Simulation summary

Task: estimate the r2SCAN + spin-orbit coupling result for Ca2 Co1 N2 Ni1 (P4₂/mnm).
Answer: Ni orbital magnetic moment (spin quantization axis along c) 0.031 μB, Co orbital magnetic moment (spin quantization axis along c) 0.056 μB, nickel orbital moment m_orb for S ∥ a 0.029 μB and cobalt orbital moment m_orb for S ∥ a 0.034 μB

Q: What does r2SCAN + spin-orbit coupling give for Cr1 Ir2 Ni1 (Pmmm)?
A: The Cr orbital magnetic moment (spin quantization axis along c) is 0.079 μB, the Cr orbital moment for magnetization along the b axis is 0.026 μB and the Ni orbital moment for magnetization along the b axis is 0.039 μB.